compound  space group  method  result
Mg2Zn3Se3Te2  Cm, #8  MACE-MPA-0+D3(BJ) (machine-learned potential)  volume of the conventional unit cell 527.9 Å³; number of formula units Z 2; volume per atom 26.39 Å³
Ni3PdPt4Pb4  I4mm  GGA-PBEsol  unit cell volume 415.8 Å³; number of atoms in the cell 24; volume per atom 17.33 Å³
InMnVF6  P312, #149  mBEEF  unit cell volume (Z = 1) 154.1 Å³; volume per atom 17.12 Å³
CsSnBiBr6  P-31m, #162  GGA-PBEsol  cell volume V (Z = 2) 719.1 Å³
In4GaAlN6  P3m1  r²SCAN  conventional cell volume 168.0 Å³; number of atoms in the cell 12; volume per atom 14.00 Å³
BaIr2O6  P-31m, #162  r²SCAN  unit cell volume (Z = 1) 136.6 Å³
AcInTe2  P21/m, #11  DFT-LDA  unit cell volume 254.4 Å³; number of atoms in the cell 8
In2AlN3  C2/m, #12  GGA-PBE  conventional cell volume 280.5 Å³; number of formula units Z 4
GeSb4S4  P-3m1, #164  DFT-LDA  unit cell volume (Z = 1) 210.0 Å³
Ti2Ni2GeSi  Pmn21, #31  GGA-PBE  unit cell volume 163.7 Å³; number of formula units Z 2
hcp gold  -  GGA-PBEsol  unit cell volume (2 atoms) 34.09 Å³; volume per atom 17.05 Å³
Y2ZnNi3  R-3m, #166  vdW-DF-C09  unit cell volume (hexagonal axes, 18 atoms) 278.0 Å³
Tl5Se2Cl  I4/mcm, #140  r2SCAN+rVV10  conventional cell volume (32 atoms) 931.8 Å³
SrNi2As4  I4/mmm  r²SCAN  volume of the unit cell 286.3 Å³; number of formula units Z 2
Fe6ZnInN2  Fm-3m, #225  r2SCAN+rVV10  volume of the conventional unit cell 450.0 Å³; number of formula units Z 4
CaScMn2Ge2  P-3m1, #164  GGA-PBEsol  volume of the unit cell (Z = 1) 110.5 Å³